Calculated properties

1. CdMgTe2 [I-42d, tetragonal], n-type carriers: HSE06 with spin–orbit coupling Seebeck coefficient S at T = 900 K and doping concentration 1e+18 cm⁻³ -403 uV/K, Seebeck coefficient S at T = 900 K and doping concentration 1e+19 cm⁻³ -214 uV/K, Seebeck coefficient S at T = 900 K and doping concentration 1e+20 cm⁻³ -78 uV/K
2. Nb4Ta3Zn [P4/mmm, tetragonal]: DFT-r2SCAN mean Bader atomic volume of tantalum 18.7 Å³, mean Bader atomic volume of niobium 17.0 Å³, mean Bader atomic volume of zinc 15.6 Å³
3. Ge5Mn6SiTa3Ti3 [Pm, monoclinic]: DFT-r2SCAN bulk elastic modulus 144 GPa
4. HgZnS2 [I-42d]: DFT-r2SCAN atomic volume 22.5 A^3/atom
5. BeCd3S4 [I-42m, tetragonal]: N12 calculated band gap 1.97 eV
6. TiCrPt6 [P4/mmm]: DFT-r2SCAN reflectance at 450 nm 64 %, reflectance at 550 nm 60 %, reflectance at 633 nm 62 %, reflectance at 650 nm 63 %
7. Al2Li3NiO6 [P-1, triclinic]: r2SCAN+U shifted to the HSE06 gap refractive index in the long-wavelength limit 1.92, high-frequency dielectric constant 3.68, refractive index at 589 nm 2.00, optical anisotropy Δn in the long-wavelength limit 0.259, birefringence at 589 nm 0.320, direct absorption edge (α = 1 μm⁻¹) 2.71 eV
8. AuInNi4 [F-43m, cubic]: DFT-r2SCAN magnetic moment 0.26 μ_B/atom
9. full-Heusler Fe2TiGe [Fm-3m]: DFT-r2SCAN mass per unit volume 8.18 g/cm³, atomization energy per atom 4.76 eV atom⁻¹
10. In2Ga3P4As [Imm2]: DFT-r2SCAN static εr 12.6
11. BSe3Tl3 [P21/m, monoclinic], N atom occupying a Se lattice site, defect at 4f (0.25, 0.58, 0.17), synthesis conditions under which it forms most readily: r2SCAN+rVV10 with HSE06 band edges ΔEf(q = +1) with the Fermi energy at the VBM 3.91 eV, ΔEf(q = -1) with the Fermi energy at the VBM 4.33 eV
12. sulvanite-type Cu3Te4V [P-43m, cubic], temperature: 600, bands: hse06, carriers: holes, doping: 19: perturbation theory (r2SCAN) ε_inf specified in the AMSET settings 10.1
13. AgBaErSe3 [Cmcm, orthorhombic]: r2SCAN+rVV10 (remark: 4f levels left out) convex hull distance ΔE_hull 0.0 meV/atom, mass per unit volume 6.84 g/cm³
14. C6H5Cl3Se [P-1, triclinic]: r2SCAN+rVV10 elastic constant C24 -0.1 GPa, elastic constant C25 0.7 GPa, elastic constant C26 -0.2 GPa, elastic constant C34 0.5 GPa, elastic constant C35 -1.4 GPa, elastic constant C36 -1.3 GPa
15. Al2Br8Fe [C2/m, monoclinic]: DFT-HSE06 largest magnitude of the magnetisation integrated over one Fe-centred atomic sphere 3.65 μ_B
16. Ca4CrN4 [P-1, triclinic]: DFT-r2SCAN Cr–N nearest-neighbor distance 1.86 angstrom, Ca–N nearest-neighbor distance 2.36 angstrom
17. delafossite AgAlO2 [R-3m, rhombohedral]: DFT-r2SCAN valence-band separation Ev1 − Ev2 1.35 eV
18. Cs3DyS6Tb2 [C2/m, monoclinic]: r2SCAN+rVV10 E_form -2.18 eV atom⁻¹
19. Sr6Bi2O11 [P1]: DFT-r2SCAN largest electro-optic tensor element rij 2.10 pm/V, max. electro-optic FOM (n³r) 16.4 pm/V, largest n³r divided by the dielectric constant along the field 1.32 pm/V
20. Ba4O15PtSm4Zn3 [P63mc, hexagonal]: DFT-r2SCAN Vzz(Zn) 9.94 ×10²¹ V/m², quadrupole asymmetry parameter for zinc 0.04, magnitude of the Zn quadrupole coupling constant 29.3 MHz, highest ν_NQR(Zn) 8.79 MHz
21. Ti4O5(001) grown on HoMg(111): r2SCAN+rVV10 ideal work of separation 2.07 J m⁻², shortest interatomic distance across the interface 2.21 angstrom, work function difference (film minus the substrate) -0.76 eV
22. GeNi10Si [P-1, triclinic]: DFT-PBEsol atomic volume 10.5 A^3/atom
23. Pm-3m ScAl3(100) on P4/mmm BaNb4O6(001): r2SCAN+rVV10 ideal work of separation 2.04 J m⁻², shortest interatomic distance across the interface 1.87 angstrom, work function difference (film minus the substrate) 1.35 eV
24. BaCaNi [P21/m, monoclinic]: DFT-HSE06 lowest zone-center optical phonon frequency (negative if imaginary) 50.14 cm^-1